r²SCAN run on GaHf [Cmcm] finished: magnetic moment per formula unit = 0.00 μB
r²SCAN run on CrNiRh [Cmcm] finished: magnetic moment per formula unit = 0.00 μB